Simulation summary

C$_{10}$H$_{6}$AgNO$_{2}$ [C2/c] by r2SCAN+rVV10 => energy above the hull (EAH) 230 meV/atom, cohesive energy 5.39 eV per atom, volumetric mass density 2.33 g/cm3
NaMgNpCl6 [P-31c] by DFT-HSE06 => calculated smallest direct band-gap energy E$_{g}$,dir 3.97 eV
murchisite (Cr$_{5}$S$_{6}$) [P$\bar{3}$1c], neutral vacant sulfur site, S-rich limit by DFT-r2SCAN => E$_{f}$ (unrelaxed) 2.83 eV, net moment change 0.6 Bohr magnetons
Cd0.257Mg0.743Se [F-43m], random alloy by DFT-HSE06 => calculated electronic band gap E$_{g}$ with SOC included 2.86 eV, calculated band-gap bowing 0.69 eV
Sb$_{5}$Sc$_{6}$Sn [C2/m] by r2SCAN+rVV10 => optical dielectric constant (real part, 633 nm) 6.2, absorptive part ε$_{2}$ of the complex permittivity for 633 nm light 14
NiFe(BO3)2 [R-3] by r2SCAN+U => saturation magnetization 0.80 T, P(E$_{F}$) 100 %
InV3O8 [P1] by r2SCAN+U => total magnetic moment per atom 0.17 Bohr magnetons per atom
Ir$_{2}$La$_{6}$RhRu [R3] by DFT-r2SCAN => cell volume per atom 29.5 Å^3/atom
B$_{4}$Ba$_{2}$O$_{11}$Sc$_{2}$ [C2/c], neutral vacant scandium site, under Sc-rich growth conditions, 4a site at x = 0, y = 0, z = 0 by DFT-r2SCAN => E$_{f}$ (unrelaxed) 14.91 eV, net moment change 1 Bohr magnetons
NdOF [Pnma] by DFT-r2SCAN (remark: 4f levels left out) => energy above the hull (EAH) 31 meV/atom, volumetric mass density 7.14 g/cm3 [experiment: NdOF (phase not stated): density 6.69 g/cm³]
MgMn$_{6}$Nb$_{4}$O$_{18}$ [P3] by r2SCAN+U => calculated band gap E$_{g}$ 0.55 eV
Nb3N2 [R-3c] by DFT-HSE06 => calculated band gap E$_{g}$ 0.00 eV
Cr2FeN [Cmcm] by DFT-r2SCAN => Cr 3d PDOS at E$_{F}$ (states/eV/Cr atom) 0.46, Fe 3d PDOS at E$_{F}$ (states/eV/Fe atom) 0.58, N 2p PDOS at E$_{F}$ (states/eV/N atom) 0.070
AsNTcTh [P4/nmm] by DFT-r2SCAN => imaginary part of the interband dielectric function at 0.5 eV 13, imaginary part of the interband dielectric function at 0.75 eV 8.9, imaginary part of the interband dielectric function at 1 eV 7.5, imaginary part of the interband dielectric function at 1.25 eV 7.6, imaginary part of the interband dielectric function at 1.5 eV 7.2, imaginary part of the interband dielectric function at 2 eV 15
K2TlScF6 [R-3] by r2SCAN shifted to the HSE06 gap => refractive index n (λ → ∞) 1.54, high-frequency dielectric constant ε$_{∞}$ 2.38, optical constant n at 589 nm 1.56, static electronic birefringence 0.002, birefringence (λ = 589 nm) 0.003, Abbe number (ν$_{d}$) 44
PbC$_{12}$N$_{4}$H$_{10}$Cl$_{2}$ [P$\bar{1}$] by r2SCAN+rVV10 => stiffness coefficient c$_{24}$ -24.6 GPa, stiffness coefficient c$_{25}$ 8.9 GPa, stiffness coefficient c$_{26}$ -1.5 GPa, stiffness coefficient c$_{34}$ -12.0 GPa, stiffness coefficient c$_{35}$ 3.6 GPa, stiffness coefficient c$_{36}$ -3.8 GPa
Li2WO4-IV [C2/c] by r2SCAN with spin–orbit coupling => VB spin splitting 0.00 meV, α (VB spin splitting) 0.00 eV Å, CB spin splitting 0.00 meV, conduction-band spin-splitting coefficient α 0.00 eV Å
AgAl$_{6}$Ga$_{2}$ [C2/c] by DFT-r2SCAN => DOS at the Fermi level 0.36 per eV per atom
In$_{4}$Rh$_{2}$Sc$_{5}$ [Pbam] by DFT-r2SCAN => ΔE$_{f}$ -0.77 eV per atom
thallium hexachlorostannate (Tl$_{2}$SnCl$_{6}$) [Fm$\bar{3}$m], p-type transport by r2SCAN with spin–orbit coupling => S (300 K, doping 1e+18 cm⁻³) 742 μV/K, S (300 K, doping 1e+19 cm⁻³) 544 μV/K, S (300 K, doping 1e+20 cm⁻³) 347 μV/K, S (300 K, doping 1e+21 cm⁻³) 157 μV/K
Cu$_{2}$HgO$_{4}$ [I4$_{1}$/a], vacant mercury site by r2SCAN with HSE06 band edges (remark: further charges may be stable) => (0/2-) CTL above the VBM 0.77 eV, (0/2-) CTL below the CBM 0.83 eV
K$_{2}$Na$_{4}$Rb$_{2}$S$_{3}$Se [I4mm] by optB88-vdW (remark: doubtful) => hole effective mass m$_{h}$* harmonically averaged over directions 1.421 m_0
AgAl$_{5}$Ni$_{4}$ [P4/mmm], neutral nickel-on-silver antisite, 40-atom supercell, referenced to the pure elements by BLYP (remark: doubtful: it includes the strain energy of another functional's geometry) => E$_{f}$ -1.29 eV
Ge$_{2}$LaMnPt [I$\bar{4}$m2] by PBEsol+DMFT => largest long-lived d-shell local moment in the paramagnetic state 3.261 Bohr magnetons, largest instantaneous d-electron local moment 3.468 Bohr magnetons
Sr2NdTaO6 [P21/c] by DFT-r2SCAN => shear modulus of elasticity 69 GPa, Young modulus 178 GPa
KMnVCl6 [P312] by r2SCAN+U+rVV10 => effective density of states in the valence band at 300 K 1.8e+20 cm^-3, ΔE to next VB (same spin) 0.16 eV, energy separation between the spin-up and spin-down valence-band maxima 1.25 eV
Nb$_{2}$O$_{6}$TiV$_{2}$ [Cmcm] by r2SCAN+U => largest atomic magnetic moment 2.19 Bohr magnetons, saturation magnetization 0.00 T, energetic preference for ferromagnetism over the lowest-lying alternative ordering -201 meV per magnetic atom
CdHfK$_{2}$S$_{4}$ [P2/m] by DFT-r2SCAN => number of electrons in occupied 3p states per K atom 6.0, occupied K 3p band center relative to the valence band maximum -13.67 eV, number of electrons in occupied 4d states per Cd atom 10, occupied Cd 4d band center relative to the valence band maximum -7.75 eV, number of electrons in occupied 5d states per Hf atom 2.5, number of electrons in occupied 3p states per S atom 5.0
TiSi$_{2}$(010) [Fddd] on bcc Mo(110) by r2SCAN+rVV10 => work of separation 4.23 J/m2, shortest distance across the interface 2.40 angstrom, Φ(TiSi$_{2}$) − Φ(Mo) -0.25 eV
Ca4Ir [I41/amd] by DFT-r2SCAN => average QTAIM atomic volume of Ca 24.0 Å^3, average QTAIM atomic volume of Ir 63.3 Å^3
TbVO4 [I41/amd] by DFT-r2SCAN => shear modulus of elasticity 53 GPa, Young modulus 141 GPa
AlCa$_{8}$Cu$_{2}$ [C2/m] by DFT-r2SCAN => DOS at the Fermi level 0.60 per eV per atom